Simulation summary

When BiTaO4 (bismuth tantalate) (Pnna, #52) is calculated with HSE06 (on a learned potential's structures, which DFT didn't relax again where its forces were small, with any size correction from that potential's own relaxations, and in HSE06's lattice) (remark: here with no correction for the supercell's size), the migration barrier for interstitial Cu along the easiest path, by HSE06 is 0.647 eV.
When ilmenite-type MnGeO3 (R-3) (ion: Cu, by: interstitial, directions: 1) is calculated with HSE06 (on a learned potential's structures, which DFT didn't relax again where its forces were small, with any size correction from that potential's own relaxations, and in HSE06's lattice), the migration barrier for interstitial Cu along the easiest path, by HSE06 is 0.91 eV.